Calculated properties

strontium gallium tantalate (space group No. 87), substitutional lanthanum impurity at the strontium site ($\mathrm{La_{Sr}}$), in the growth that favours it most / r2SCAN with HSE06 band edges (remark: further charges may be stable) / defect formation energy of the +1 charge state for E$_{F}$ at the valence band edge -3.45 eV / defect formation energy of the 0 charge state for E$_{F}$ at the valence band edge 1.42 eV / defect formation energy of the -1 charge state for E$_{F}$ at the valence band edge 7.30 eV
YZnAsO (space group P4/nmm), O vacancy, in the growth that favours it most / r2SCAN with HSE06 band edges (remark: further charges may be stable) / defect formation energy of the +2 charge state for E$_{F}$ at the valence band edge 0.69 eV / defect formation energy of the +1 charge state for E$_{F}$ at the valence band edge 1.02 eV / defect formation energy of the 0 charge state for E$_{F}$ at the valence band edge 2.12 eV
K$_{2}$Ag$_{4}$S$_{3}$ (space group No. 12), substitutional iron impurity at the silver site ($\mathrm{Fe_{Ag}}$), site 4i at 0.49 0 0.62, in the growth that favours it most / r2SCAN with HSE06 band edges (remark: further charges may be stable) / defect formation energy of the +2 charge state for E$_{F}$ at the valence band edge 0.11 eV / defect formation energy of the +1 charge state for E$_{F}$ at the valence band edge 0.56 eV
RbSbS$_{2}$ (space group No. 2), antimony-on-sulfur antisite ($\mathrm{Sb_{S}}$), site 2i at 0.29 0.38 0.62, in the growth that favours it most / r2SCAN+rVV10 with HSE06 band edges / defect formation energy of the +3 charge state for E$_{F}$ at the valence band edge -1.31 eV / defect formation energy of the +2 charge state for E$_{F}$ at the valence band edge -0.22 eV / defect formation energy of the +1 charge state for E$_{F}$ at the valence band edge 0.47 eV / defect formation energy of the 0 charge state for E$_{F}$ at the valence band edge 1.51 eV / defect formation energy of the -1 charge state for E$_{F}$ at the valence band edge 2.87 eV
KLi$_{4}$NbO$_{5}$ (space group No. 2), oxygen vacancy ($\mathrm{V_{O}}$), site 2i at 0.42 0.71 0.87, in the growth that favours it most / r2SCAN with HSE06 band edges / defect formation energy of the +2 charge state for E$_{F}$ at the valence band edge -4.99 eV / defect formation energy of the +1 charge state for E$_{F}$ at the valence band edge -1.80 eV / defect formation energy of the 0 charge state for E$_{F}$ at the valence band edge 1.70 eV / defect formation energy of the -1 charge state for E$_{F}$ at the valence band edge 6.56 eV
AgCuHgSiS$_{4}$ (space group No. 82), silver vacancy ($\mathrm{V_{Ag}}$), in the growth that favours it most / r2SCAN with HSE06 band edges / defect formation energy of the +1 charge state for E$_{F}$ at the valence band edge 1.67 eV / defect formation energy of the 0 charge state for E$_{F}$ at the valence band edge 1.06 eV / defect formation energy of the -1 charge state for E$_{F}$ at the valence band edge 1.12 eV
wolframite-type InVO4 (space group P2/c), interstitial V, in the growth that favours it most / r2SCAN with HSE06 band edges (remark: further charges may be stable) / defect formation energy of the +4 charge state for E$_{F}$ at the valence band edge -7.39 eV / defect formation energy of the +3 charge state for E$_{F}$ at the valence band edge -5.48 eV / defect formation energy of the +2 charge state for E$_{F}$ at the valence band edge -3.33 eV / defect formation energy of the +1 charge state for E$_{F}$ at the valence band edge -1.04 eV
double perovskite La$_{2}$ZnPtO$_{6}$, lanthanum-on-platinum antisite ($\mathrm{La_{Pt}}$), in the growth that favours it most / r2SCAN with HSE06 band edges (remark: further charges may be stable) / defect formation energy of the +1 charge state for E$_{F}$ at the valence band edge 4.45 eV / defect formation energy of the -1 charge state for E$_{F}$ at the valence band edge 4.04 eV
IrSiS (space group P21/c), Se on S's site, in the growth that favours it most / r2SCAN with HSE06 band edges / defect formation energy of the 0 charge state for E$_{F}$ at the valence band edge 0.16 eV
AgIn$_{2}$PSe$_{2}$ (space group No. 119), substitutional oxygen impurity at the phosphorus site ($\mathrm{O_{P}}$), in the growth that favours it most / r2SCAN+rVV10 with HSE06 band edges (remark: further charges may be stable) / defect formation energy of the 0 charge state for E$_{F}$ at the valence band edge 2.33 eV / defect formation energy of the -1 charge state for E$_{F}$ at the valence band edge 3.33 eV
Nb$_{2}$P$_{4}$O$_{15}$ (space group No. 4), lithium interstitial defect ($\mathrm{Li_{i}}$), in the growth that favours it most / r2SCAN with HSE06 band edges / defect formation energy of the +1 charge state for E$_{F}$ at the valence band edge -2.66 eV / defect formation energy of the 0 charge state for E$_{F}$ at the valence band edge 1.73 eV
O-form phosphorus pentoxide, lithium interstitial defect ($\mathrm{Li_{i}}$), in the growth that favours it most / r2SCAN with HSE06 band edges (remark: further charges may be stable) / defect formation energy of the +1 charge state for E$_{F}$ at the valence band edge -3.06 eV
hafnium disulfide (space group No. 194), substitutional chlorine impurity at the sulfur site ($\mathrm{Cl_{S}}$), in the growth that favours it most / r2SCAN+rVV10 with HSE06 band edges / defect formation energy of the +1 charge state for E$_{F}$ at the valence band edge -1.29 eV / defect formation energy of the 0 charge state for E$_{F}$ at the valence band edge 0.56 eV
CaVAsO$_{6}$ (space group No. 163), oxygen vacancy ($\mathrm{Vac_{O}}$), in the growth that favours it most / r2SCAN with HSE06 band edges (remark: further charges may be stable; By its imaginary polar vibration the perfect crystal would distort at 0 K, and these numbers are for the undistorted form) / defect formation energy of the +2 charge state for E$_{F}$ at the valence band edge -4.21 eV / defect formation energy of the +1 charge state for E$_{F}$ at the valence band edge -2.09 eV
Ca$_{2}$Mg$_{2}$GeSi (space group No. 99), substitutional boron impurity at the silicon site ($\mathrm{B_{Si}}$), in the growth that favours it most / r2SCAN with HSE06 band edges / defect formation energy of the 0 charge state for E$_{F}$ at the valence band edge 1.91 eV / defect formation energy of the -1 charge state for E$_{F}$ at the valence band edge 1.92 eV
ScAl$_{7}$N$_{8}$ (space group No. 8), interstitial nitrogen ($\mathrm{N_{i}}$), in the growth that favours it most / r2SCAN with HSE06 band edges / defect formation energy of the +3 charge state for E$_{F}$ at the valence band edge 1.83 eV / defect formation energy of the +2 charge state for E$_{F}$ at the valence band edge 1.65 eV / defect formation energy of the 0 charge state for E$_{F}$ at the valence band edge 4.75 eV / defect formation energy of the -1 charge state for E$_{F}$ at the valence band edge 7.76 eV / defect formation energy of the -2 charge state for E$_{F}$ at the valence band edge 13.46 eV / defect formation energy of the -3 charge state for E$_{F}$ at the valence band edge 17.25 eV
Ba$_{3}$Sn$_{2}$P$_{4}$ (space group No. 14), substitutional selenium impurity at the phosphorus site ($\mathrm{Se_{P}}$), site 4e at 0.07 0.68 0.2, in the growth that favours it most / r2SCAN+rVV10 with HSE06 band edges (remark: further charges may be stable) / defect formation energy of the +1 charge state for E$_{F}$ at the valence band edge -0.21 eV / defect formation energy of the -1 charge state for E$_{F}$ at the valence band edge 2.35 eV
V$_{2}$Te$_{2}$O$_{9}$ (space group No. 14), vanadium vacancy ($\mathrm{Vac_{V}}$), site 4e at 0.29 0.54 0.26, in the growth that favours it most / r2SCAN with HSE06 band edges / defect formation energy of the +3 charge state for E$_{F}$ at the valence band edge 2.85 eV / defect formation energy of the +2 charge state for E$_{F}$ at the valence band edge 2.87 eV / defect formation energy of the 0 charge state for E$_{F}$ at the valence band edge 5.41 eV / defect formation energy of the -2 charge state for E$_{F}$ at the valence band edge 9.13 eV / defect formation energy of the -3 charge state for E$_{F}$ at the valence band edge 10.75 eV / defect formation energy of the -4 charge state for E$_{F}$ at the valence band edge 13.77 eV
Hf$_{2}$(CN$_{2}$)N$_{2}$ (space group No. 164), substitutional zirconium impurity at the hafnium site ($\mathrm{Zr_{Hf}}$), in equilibrium with the phases into which the crystal would decompose / r2SCAN with HSE06 band edges (remark: further charges may be stable) / defect formation energy of the +2 charge state for E$_{F}$ at the valence band edge 0.06 eV / defect formation energy of the 0 charge state for E$_{F}$ at the valence band edge 0.11 eV / defect formation energy of the -1 charge state for E$_{F}$ at the valence band edge 4.04 eV / defect formation energy of the -2 charge state for E$_{F}$ at the valence band edge 7.20 eV
SrCuTeF (space group No. 129), strontium vacancy ($\mathrm{V_{Sr}}$), in the growth that favours it most / r2SCAN with HSE06 band edges (remark: further charges may be stable) / defect formation energy of the -2 charge state for E$_{F}$ at the valence band edge 1.87 eV
roterbärite (BiCuPdSe$_{3}$), copper-on-palladium antisite ($\mathrm{Cu_{Pd}}$), in the growth that favours it most / r2SCAN with HSE06 band edges (remark: further charges may be stable) / defect formation energy of the 0 charge state for E$_{F}$ at the valence band edge 0.51 eV / defect formation energy of the -1 charge state for E$_{F}$ at the valence band edge 1.41 eV
PdSe$_{2}$O$_{5}$ (space group No. 15), interstitial palladium ($\mathrm{Pd_{i}}$), in equilibrium with the phases into which the crystal would decompose / r2SCAN+rVV10 with HSE06 band edges / defect formation energy of the +1 charge state for E$_{F}$ at the valence band edge 1.17 eV / defect formation energy of the 0 charge state for E$_{F}$ at the valence band edge 2.46 eV
monoclinic indium niobate, substitutional magnesium impurity at the indium site ($\mathrm{Mg_{In}}$), in the growth that favours it most / r2SCAN with HSE06 band edges / defect formation energy of the +1 charge state for E$_{F}$ at the valence band edge 0.81 eV / defect formation energy of the 0 charge state for E$_{F}$ at the valence band edge 1.72 eV / defect formation energy of the -1 charge state for E$_{F}$ at the valence band edge 2.64 eV
AlF3 (space group Cmcm), interstitial Li, in the growth that favours it most / r2SCAN with HSE06 band edges / defect formation energy of the +1 charge state for E$_{F}$ at the valence band edge -6.19 eV / defect formation energy of the 0 charge state for E$_{F}$ at the valence band edge 3.17 eV / defect formation energy of the -1 charge state for E$_{F}$ at the valence band edge 14.14 eV
Ga$_{4}$AlSb$_{5}$ (space group No. 160), substitutional neodymium impurity at the gallium site ($\mathrm{Nd_{Ga}}$), site 3a at 0 0 0.2, in the growth that favours it most / r2SCAN+rVV10 with HSE06 band edges / defect formation energy of the +2 charge state for E$_{F}$ at the valence band edge 3.04 eV / defect formation energy of the +1 charge state for E$_{F}$ at the valence band edge 2.71 eV / defect formation energy of the 0 charge state for E$_{F}$ at the valence band edge 2.44 eV / defect formation energy of the -1 charge state for E$_{F}$ at the valence band edge 3.84 eV / defect formation energy of the -2 charge state for E$_{F}$ at the valence band edge 5.20 eV
CaB$_{5}$O$_{8}$(OH)·H$_{2}$O (space group No. 14), substitutional fluorine impurity at the oxygen site ($\mathrm{F_{O}}$), site 4e at 0.21 0.07 0.07, in the growth that favours it most / r2SCAN+rVV10 with HSE06 band edges / defect formation energy of the +1 charge state for E$_{F}$ at the valence band edge -1.64 eV / defect formation energy of the -1 charge state for E$_{F}$ at the valence band edge 5.97 eV
silicon carbide (space group No. 186), lithium interstitial defect ($\mathrm{Li_{i}}$), in the growth that favours it most / r2SCAN with HSE06 band edges / defect formation energy of the +1 charge state for E$_{F}$ at the valence band edge -0.13 eV / defect formation energy of the 0 charge state for E$_{F}$ at the valence band edge 2.67 eV
Pd(IO3)2 (space group Pbca), S on O's site, site 8c at 0.12 0.68 0.61, in equilibrium with the phases into which the crystal would decompose / r2SCAN+rVV10 with HSE06 band edges / defect formation energy of the 0 charge state for E$_{F}$ at the valence band edge 5.93 eV
Y$_{2}$TeSe$_{2}$ (space group No. 71), substitutional nitrogen impurity at the selenium site ($\mathrm{N_{Se}}$), in the growth that favours it most / r2SCAN+rVV10 with HSE06 band edges (remark: further charges may be stable) / defect formation energy of the +1 charge state for E$_{F}$ at the valence band edge 2.73 eV / defect formation energy of the 0 charge state for E$_{F}$ at the valence band edge 1.84 eV / defect formation energy of the -1 charge state for E$_{F}$ at the valence band edge 2.19 eV
reidite (zirconium silicate), silicon-on-zirconium antisite ($\mathrm{Si_{Zr}}$), in the growth that favours it most / r2SCAN with HSE06 band edges (remark: further charges may be stable) / defect formation energy of the +2 charge state for E$_{F}$ at the valence band edge 1.62 eV / defect formation energy of the 0 charge state for E$_{F}$ at the valence band edge 4.71 eV / defect formation energy of the -1 charge state for E$_{F}$ at the valence band edge 9.21 eV / defect formation energy of the -2 charge state for E$_{F}$ at the valence band edge 14.16 eV
KCu4AsS4 (space group P21), interstitial S, in the growth that favours it most / r2SCAN with HSE06 band edges (remark: further charges may be stable) / defect formation energy of the 0 charge state for E$_{F}$ at the valence band edge 1.42 eV / defect formation energy of the -2 charge state for E$_{F}$ at the valence band edge 4.43 eV
BaZn(BO$_{3}$)F (space group No. 174), substitutional holmium impurity at the barium site ($\mathrm{Ho_{Ba}}$), in the growth that favours it most / r2SCAN with HSE06 band edges / defect formation energy of the +1 charge state for E$_{F}$ at the valence band edge -1.76 eV / defect formation energy of the 0 charge state for E$_{F}$ at the valence band edge 3.52 eV / defect formation energy of the -1 charge state for E$_{F}$ at the valence band edge 7.25 eV